DFT results

HSE06+D3 run on CuAgSrGeS4 (space group I-4) finished: cell volume (Z = 2) = 326.1 Å³
DFT (PBEsol) run on CuLuOS (space group R-3m) finished: unit cell volume (hexagonal axes, 24 atoms) = 345.0 Å³
HSE06 hybrid DFT run on CrMo6V (space group Cmmm) finished: conventional cell volume (16 atoms) = 233.8 Å³
r2SCAN meta-GGA run on InFe2Mn (space group Fm-3m) finished: volume of the unit cell = 239.4 Å³, number of formula units Z = 4, volume per atom = 14.96 Å³
DFT (PBE) run on Ge (space group P43212) finished: unit cell volume = 259.4 Å³, number of atoms in the cell = 12
DFT-LDA run on Sr3Al2O6 (tristrontium aluminate) (space group I4/mmm) finished: volume of the conventional unit cell = 273.7 Å³, number of formula units Z = 2
r2SCAN meta-GGA run on Fe2Ni3Pt3 (space group R-3m) finished: volume of the conventional unit cell (hexagonal axes) = 313.2 Å³, number of formula units Z = 3
PET-OMat-S (machine-learned potential) run on Fe2CoPtNi2 (space group P4mm) finished: volume of the conventional unit cell (Z = 1) = 72.37 Å³
SOGGA run on hafnium lead carbide MAX phase finished: volume of the unit cell (8 atoms) = 139.1 Å³, volume per atom = 17.39 Å³
MACE-MPA-0 (machine-learned potential) run on ZnSn2O3 (space group C2/m) finished: conventional cell volume (Z = 4) = 405.6 Å³
r2SCAN meta-GGA run on Bi2NiBa5 (space group Pbam) finished: unit cell volume = 661.1 Å³, number of atoms in the cell = 16, volume per atom = 41.32 Å³
DFT (PBEsol) run on BiScCa2O6 (space group P2_1/c) finished: conventional cell volume (20 atoms) = 255.0 Å³
PET-MAD-S 1.6 (machine-learned potential) run on Ca2SrBr6 (space group P-62m) finished: unit cell volume (9 atoms) = 256.2 Å³
r²SCAN+rVV10 run on La4NiTe3 (space group Cmmm) finished: volume of the unit cell = 513.0 Å³, number of formula units Z = 2, volume per atom = 32.06 Å³
r2SCAN meta-GGA run on Ag2IrMg3 (space group Cmmm) finished: cell volume = 402.7 Å³, number of atoms in the cell = 24, volume per atom = 16.78 Å³
MACE-MPA-0 (machine-learned potential) run on BiSc2NaO6 (space group R3) finished: conventional cell volume (hexagonal axes) = 396.5 Å³, number of formula units Z = 3